Calculations on the Si(001)–Y3Si5 interface, with Au segregation with r2SCAN yield an energy per unit interface area of 0.79 J/m2.
With vdW-DF-cx, we obtain for Ca2W2N5 (space group C2/m) an electronic density of states near the Fermi level (within about 0.2 eV) of 0.184 states/eV per atom.